We ran the Boltzmann equation for a metal (r²SCAN, scaled by Ziman's formula, with PBEsol's spin-orbit correction) on Li₅Pd₄Pt (R-3m) (spin-orbit: if heavy) and found that its phonon-limited electrical resistivity at 77 K from the Ziman formula is 0.61 μΩ·cm.
We ran the Boltzmann equation for a metal (r²SCAN, scaled by Ziman's formula, with PBEsol's spin-orbit correction) on Hf3SiC (Cmcm) and found that its phonon-limited electrical resistivity at 77 K from the Ziman formula is 4.19 μΩ·cm.